Within r2SCAN+rVV10, amorphous B2O3-doped SiO2 (9.9 mol% B2O3) (remark: a learned potential made the glass; the cells have voids) is found to have a harmonic lattice specific heat CV at 100 K of 0.274 J/(g K), a harmonic lattice specific heat CV at 150 K of 0.422 J/(g K), a harmonic lattice specific heat CV at 200 K of 0.550 J/(g K), a harmonic lattice specific heat CV at 250 K of 0.658 J/(g K), a harmonic lattice specific heat CV at room temperature of 0.752 J/(g K) and a harmonic lattice specific heat CV at 400 K of 0.898 J/(g K).
Within r2SCAN+rVV10, amorphous Si0.66Al0.34O0.48N0.9 (remark: a learned potential made the glass) is found to have a harmonic lattice specific heat CV at 500 K of 0.974 J/(g K) and a harmonic lattice specific heat CV at 600 K of 1.04 J/(g K).
amorphous Fe65Co24B11 was studied in r2SCAN meta-GGA (remark: a learned potential made the glass), where its harmonic lattice specific heat CV at 500 K equals 0.463 J/(g K) and its harmonic lattice specific heat CV at 600 K equals 0.469 J/(g K).
amorphous Ni53Ir29N13Si5 was studied in r2SCAN meta-GGA (remark: a learned potential made the glass), where its harmonic lattice specific heat CV at 100 K equals 0.151 J/(g K), its harmonic lattice specific heat CV at 150 K equals 0.195 J/(g K), its harmonic lattice specific heat CV at 200 K equals 0.220 J/(g K), its harmonic lattice specific heat CV at 250 K equals 0.236 J/(g K), its harmonic lattice specific heat CV at room temperature equals 0.246 J/(g K) and its harmonic lattice specific heat CV at 400 K equals 0.258 J/(g K).
amorphous Te40Sb37Ga17Se6 was studied in r2SCAN+rVV10 (remark: a learned potential made the glass), where its harmonic lattice specific heat CV at 100 K equals 0.176 J/(g K), its harmonic lattice specific heat CV at 150 K equals 0.198 J/(g K), its harmonic lattice specific heat CV at 200 K equals 0.208 J/(g K), its harmonic lattice specific heat CV at 250 K equals 0.212 J/(g K), its harmonic lattice specific heat CV at room temperature equals 0.215 J/(g K) and its harmonic lattice specific heat CV at 400 K equals 0.218 J/(g K).
amorphous Al54Hf26Si12La8 oxide was studied in r2SCAN+rVV10 (remark: a learned potential made the glass), where its harmonic lattice specific heat CV at 100 K equals 0.162 J/(g K), its harmonic lattice specific heat CV at 150 K equals 0.255 J/(g K), its harmonic lattice specific heat CV at 200 K equals 0.334 J/(g K), its harmonic lattice specific heat CV at 250 K equals 0.397 J/(g K), its harmonic lattice specific heat CV at room temperature equals 0.446 J/(g K) and its harmonic lattice specific heat CV at 400 K equals 0.514 J/(g K).
Within r2SCAN+rVV10, amorphous SiO2-B2O3-TiO2 (molar ratio 69.8:18.3:11.8) (remark: a learned potential made the glass; the cells have voids) is found to have a harmonic lattice specific heat CV at 100 K of 0.286 J/(g K), a harmonic lattice specific heat CV at 150 K of 0.432 J/(g K), a harmonic lattice specific heat CV at 200 K of 0.557 J/(g K), a harmonic lattice specific heat CV at 250 K of 0.664 J/(g K), a harmonic lattice specific heat CV at room temperature of 0.756 J/(g K) and a harmonic lattice specific heat CV at 400 K of 0.900 J/(g K).
Within r2SCAN+rVV10, amorphous Se65Si35 (remark: a learned potential made the glass) is found to have a harmonic lattice specific heat CV at 500 K of 0.389 J/(g K) and a harmonic lattice specific heat CV at 600 K of 0.395 J/(g K).
amorphous SiO2-Y2O3 (molar ratio 75:25) was studied in r2SCAN+rVV10 (remark: a learned potential made the glass), where its harmonic lattice specific heat CV at 100 K equals 0.226 J/(g K), its harmonic lattice specific heat CV at 150 K equals 0.344 J/(g K), its harmonic lattice specific heat CV at 200 K equals 0.438 J/(g K), its harmonic lattice specific heat CV at 250 K equals 0.512 J/(g K), its harmonic lattice specific heat CV at room temperature equals 0.571 J/(g K) and its harmonic lattice specific heat CV at 400 K equals 0.657 J/(g K).
W62Ta27Ni11 glass was studied in r2SCAN meta-GGA (remark: a learned potential made the glass; some cells are partly ordered), where its harmonic lattice specific heat CV at 100 K equals 0.105 J/(g K), its harmonic lattice specific heat CV at 150 K equals 0.126 J/(g K), its harmonic lattice specific heat CV at 200 K equals 0.134 J/(g K), its harmonic lattice specific heat CV at 250 K equals 0.139 J/(g K), its harmonic lattice specific heat CV at room temperature equals 0.141 J/(g K) and its harmonic lattice specific heat CV at 400 K equals 0.144 J/(g K).
Within r2SCAN+rVV10, amorphous Nb2O5-GeO2 (molar ratio 57.5:42.5) (remark: a learned potential made the glass) is found to have a harmonic lattice specific heat CV at 500 K of 0.585 J/(g K) and a harmonic lattice specific heat CV at 600 K of 0.607 J/(g K).
amorphous Ta71Bi29 oxide was studied in r2SCAN+rVV10 (remark: a learned potential made the glass), where its harmonic lattice specific heat CV at 100 K equals 0.126 J/(g K), its harmonic lattice specific heat CV at 150 K equals 0.179 J/(g K), its harmonic lattice specific heat CV at 200 K equals 0.219 J/(g K), its harmonic lattice specific heat CV at 250 K equals 0.249 J/(g K), its harmonic lattice specific heat CV at room temperature equals 0.271 J/(g K) and its harmonic lattice specific heat CV at 400 K equals 0.301 J/(g K).